Crystal, Space group, Method, Result
B19 VPt, -, r2SCAN+SOC, V orbital moment for magnetization along the c axis 0.020 μ_B
FeCo2BeSi2 (151), "Cmmm, No. 65", r²SCAN, surface energy 2.2 J/m²
Ca2Mg2Zn, "R-3m, No. 166", r²SCAN, modulus of the magnesium nuclear quadrupole coupling e²Qq/h 1.13 MHz; Mg NQR frequency ν_NQR (highest line) 0.338 MHz; electric field gradient Vzz at Zn -0.37 ×10²¹ V/m²; electric field gradient asymmetry η at the zinc nucleus 0.00; modulus of the zinc nuclear quadrupole coupling e²Qq/h 1.08 MHz; Zn NQR frequency ν_NQR (highest line) 0.324 MHz
RhPd5Pt6, "Immm, No. 71", r²SCAN, "ωp 5.60 eV; RMS Fermi velocity 3.64 ×10⁵ m/s; resistivity–mean free path product (ρλ) 7.10 ×10⁻¹⁶ Ω m²; ħω_p,min 5.37 eV; maximum Drude plasma frequency 5.87 eV; resistivity scaling figure of merit ρλ for the best axis 6.65 ×10⁻¹⁶ Ω m²"